Calculated properties

monoclinic K2EuSiSe5 in P2_1/c was studied in vdW-DF-cx, where its unit cell volume (Z = 4) equals 996.1 Å³.
Within r²SCAN+rVV10, orthorhombic Ba2MnS3 in Pnma is found to have a unit cell volume (24 atoms) of 644.4 Å³.
Within r²SCAN+rVV10, tetragonal lithium gallium disulfide in I-42d is found to have a unit cell volume of 315.4 Å³ and a number of atoms in the cell of 16.
orthorhombic Nb3B4 in Immm was studied in r²SCAN, where its unit cell volume (Z = 2) equals 146.4 Å³ and its volume per atom equals 10.46 Å³.
Within r²SCAN, monoclinic NaGaP in C2/m is found to have a unit cell volume (12 atoms) of 254.9 Å³.
monoclinic KAgZn3S2O2 in Cm was studied in r²SCAN+rVV10, where its unit cell volume (18 atoms) equals 297.5 Å³.
Within SevenNet-l3i5 (machine-learned potential), rhombohedral Ge3Si6C in R3m is found to have a unit cell volume (hexagonal axes, 30 atoms) of 576.0 Å³ and a volume per atom of 19.20 Å³.
Within r²SCAN+SOC, tetragonal ordered Hf0.5Ti1.5P in I4mm is found to have a unit cell volume (12 atoms) of 184.5 Å³.
rhombohedral BiAlO3 in R3c was studied in CHGNet 0.3.0 (machine-learned potential), where its unit cell volume (hexagonal axes) equals 341.1 Å³ and its number of formula units Z equals 6.
TiPtSSe3 in C2/m was studied in DFT-LDA, where its unit cell volume equals 470.5 Å³ and its number of atoms in the cell equals 24.
Within GGA-PBEsol, orthorhombic Al4Ir3RhCo2 in Amm2 is found to have a unit cell volume of 254.0 Å³, a number of formula units Z of 2 and a volume per atom of 12.70 Å³.
Sc3InBN5 in I4mm was studied in PET-OMAD-S (machine-learned potential), where its unit cell volume (Z = 2) equals 218.2 Å³.
Within revPBE, monoclinic ScCu2InO4 in P2/m is found to have a unit cell volume (Z = 1) of 112.9 Å³.
cubic Rb2AgRhCl6 in Fm-3m was studied in PET-OMAD-S (machine-learned potential), where its unit cell volume equals 982.4 Å³, its number of formula units Z equals 4 and its volume per atom equals 24.56 Å³.
Within r²SCAN, tetragonal MgCu2SiTe4 in I-42m is found to have a unit cell volume of 444.5 Å³ and a number of atoms in the cell of 16.
triclinic C4H5N3S in P-1 was studied in r²SCAN+rVV10, where its unit cell volume (26 atoms) equals 268.8 Å³.
Within rigid-ion Morse (force field), rhombohedral manganese(II) metasilicate in R-3 is found to have a unit cell volume (hexagonal axes) of 295.4 Å³, a number of formula units Z of 6 and a volume per atom of 9.845 Å³.
Ag2Cr2O7 in P-1 was studied in r²SCAN, where its unit cell volume (22 atoms) equals 291.9 Å³.
tetragonal Ag2CuInS4 in I-42m was studied in PET-OMat-S (machine-learned potential), where its unit cell volume equals 359.3 Å³, its number of formula units Z equals 2 and its volume per atom equals 22.46 Å³.
orthorhombic Sr2IrPtN2 in Pmmm was studied in r²SCAN, where its unit cell volume (Z = 1) equals 111.9 Å³.
Ba2LiAg3Sn4 in P-4m2 was studied in r²SCAN, where its unit cell volume (10 atoms) equals 268.3 Å³.
MnFe4Ni in Amm2 was studied in PET-OMat-S (machine-learned potential), where its unit cell volume (12 atoms) equals 137.7 Å³.
tetragonal ordered Ti0.5Zr0.5O2 in I-4m2 was studied in r²SCAN, where its unit cell volume equals 154.8 Å³, its number of atoms in the cell equals 12 and its volume per atom equals 12.90 Å³.
Within r²SCAN, monoclinic Mg5ScS6 in C2/m is found to have a unit cell volume of 428.9 Å³ and a number of atoms in the cell of 24.
orthorhombic HfVSi4 in Amm2 was studied in GGA-PBEsol, where its unit cell volume equals 173.1 Å³, its number of formula units Z equals 2 and its volume per atom equals 14.42 Å³.
Within DFT-LDA, rock-salt vanadium(IV) carbide is found to have a unit cell volume of 68.50 Å³ and a number of atoms in the cell of 8.
Within TM, antiperovskite Mg3NAs in Pm-3m is found to have a unit cell volume (5 atoms) of 73.62 Å³.
HfTi3N4 in Cmmm was studied in r²SCAN, where its unit cell volume equals 161.3 Å³, its number of atoms in the cell equals 16 and its volume per atom equals 10.08 Å³.
Within SevenNet-0+D3(BJ) (machine-learned potential), monoclinic IrSnTe in P2_1/c is found to have a unit cell volume of 265.0 Å³ and a number of formula units Z of 4.
Within r²SCAN, Ba8Rh2Pd in C2/m is found to have a unit cell volume (22 atoms) of 1029 Å³.
Within GFN1-xTB (tight binding), WZrSe4 in Cmm2 (remark: doubtful: it relaxed to a cell whose proportions differ from the given one's by over 8%) is found to have a unit cell volume (12 atoms) of 255.2 Å³.
Within GGA-PBEsol, tetragonal HfCo2BGe in I4mm (remark: doubtful: it relaxed to a cell whose proportions differ from the given one's by over 8%) is found to have a unit cell volume of 118.8 Å³ and a number of atoms in the cell of 10.